| crystal | space group | system | theory | remark | result |
|---|---|---|---|---|---|
| Zn6Ni6Mg | Immm | - | r2SCAN meta-GGA | - | hyperbolic window width 0.00 eV; ⟨ε_2^inter⟩ (800–2500 nm) 41 |
| AlYGe | Cmcm | (0 1 0) facet, half a layer of Al termination above Ge | r2SCAN meta-GGA | - | work function 4.22 eV |
| ZrCo2Ge4O12 | P4/nbm | - | HSE06 hybrid DFT | - | calculated minimum vertical gap between the valence and conduction bands 4.09 eV |
| niobium diarsenide | C2/m | As–Nb antisite pair, charge: 0 | r2SCAN meta-GGA | ends as another defect, in which an exchanged atom lies far from the site that it was given | energy required to interchange two atoms on nearby lattice sites 4.43 eV |
| PbZrO4 | I41md | (1 1 0) facet, 4.9 Å thick film | HSE06 hybrid DFT | - | surface ionization potential (IP) 8.66 eV |
| GaCuPdIr | F-43m | under biaxial strain of -1% in the (001) plane | r2SCAN meta-GGA | - | lowest zone-center optical phonon frequency (negative if imaginary) 141.5 cm^-1 |
| cubic diamond (carbon) | - | T = 600 K | r2SCAN meta-GGA | - | κ_L 990 W/(m·K); κ_L (isotopically pure) 1100 W/(m·K); lattice thermal conductivity at a grain size of 100 nm 400 W/(m·K); thermal diffusivity of the lattice 210 mm²/s; C_V/V 4.69 MJ/(m³ K); heat-capacity-weighted anharmonic linewidth (% of frequency) 0.082 |
| Pd5MgSc4 | P4/mmm | (1 0 0) facet, Sc4Mg termination above 5 Pd | r2SCAN meta-GGA | - | work function 3.49 eV |
| Hf6CoN4 | Cmcm | - | r2SCAN meta-GGA | - | mean Bader atomic volume of cobalt 20.7 Å^3; mean Bader atomic volume of hafnium 12.9 Å^3; mean Bader atomic volume of nitrogen 12.2 Å^3 |
| HfLaSbO6 | P312 | - | HSE06 hybrid DFT | - | calculated minimum vertical gap between the valence and conduction bands 5.25 eV; calculated E_gap with SO coupling 5.19 eV; calculated minimum direct band gap with spin-orbit coupling 5.22 eV |
| Zn2Ni9Mo | P4/mmm | - | r2SCAN meta-GGA | - | Ni–Zn nearest-neighbor distance 2.48 angstrom; Ni–Ni nearest-neighbor distance 2.50 angstrom; Mo–Ni nearest-neighbor distance 2.51 angstrom |
| nickel monoaluminide | Pmmn | - | r2SCAN meta-GGA | - | DOS at the Fermi level 0.45 per eV per atom |